First-principles data

NiPtRu₂ (Pmma, orthorhombic) | DFT (r2SCAN) | density of states at the Fermi energy 0.96 per eV per atom
Nb₈PtS₂₀ (C2/m, monoclinic) | r2SCAN+rVV10 | density of states at the Fermi energy 0.26 per eV per atom
NpSb2 (Cmce) | r2SCAN+rVV10 | density of states at the Fermi energy 0.28 per eV per atom
Ge₄In₂Rh₄Sr (I4̄2m, tetragonal) | DFT (r2SCAN) | density of states at the Fermi energy 0.17 per eV per atom